| crystal | symmetry | system | method | remark | distance from oxygen to the closest atom in its first coordination shell [angstrom] | longest O bond length in the first coordination shell [angstrom] |
|---|---|---|---|---|---|---|
| Na$_{2}$HgO$_{2}$ | I4/mmm, No. 139 | at 7.5 GPa | DFT-PBEsol | doubtful | 1.974 | 1.974 |